Q: What does r2SCAN+rVV10 with HSE06 band edges give for the point defect Nd_Ba in monoclinic BaB2Se4 (space group Cc)?
A: The number of unpaired non-4f electrons (q = +1) is 0.00, the number of unpaired non-4f electrons (q = 0) is 1 and the number of unpaired non-4f electrons (q = -1) is 0.00.

Task: estimate the r2SCAN with HSE06 band edges result for the point defect Nb_Tm in double perovskite Ba2TmNbO6 (remark: further charges may be stable).
Answer: number of unpaired non-4f electrons (q = +2) 0.00 and number of unpaired non-4f electrons (q = -1) 3

Task: estimate the r2SCAN with HSE06 band edges result for the point defect Dy_Ca in cuspidine (Ca4Si2O7F2) (on the 4e position, fractional coordinates 0.03, 0.08, 0.32).
Answer: number of unpaired non-4f electrons (q = +1) 0.00, number of unpaired non-4f electrons (q = 0) 1 and number of unpaired non-4f electrons (q = -1) 0.00

Task: estimate the r2SCAN+rVV10 with HSE06 band edges result for the point defect Vac_Tb in trigonal Tb2SiCl2 (space group P-3m1).
Answer: number of unpaired non-4f electrons (q = +3) 0.00, number of unpaired non-4f electrons (q = +2) 1 and number of unpaired non-4f electrons (q = +1) 0.00